Simulation summary

- AgPtSc₂ (No. 123): SCAN mean magnitude of the group velocity on the Fermi surface 6.309 10⁵ m/s
- SnAu₂Li (No. 225): vdW-DF-cx (remark: doubtful) mean magnitude of the group velocity on the Fermi surface 10.12 10⁵ m/s
- δ-TiH₂, [110] axis strained uniaxially by +2%: LAK (remark: doubtful) mean magnitude of the group velocity on the Fermi surface 2.539 10⁵ m/s
- ZrS (No. 129), -0.8% (110) biaxial strain: HSE06 hybrid DFT (remark: doubtful) mean magnitude of the group velocity on the Fermi surface 5.220 10⁵ m/s
- PbAu (No. 11): r2SCAN meta-GGA (remark: doubtful) mean magnitude of the group velocity on the Fermi surface 9.706 10⁵ m/s
- Ni2AuZn (I4/mmm), -0.75% biaxial strain in the (001) plane: r2SCAN-L mean magnitude of the group velocity on the Fermi surface 3.040 10⁵ m/s, E(ε) − E(0) 0.185 meV/atom, average in-plane stress (tensile positive) -0.658 GPa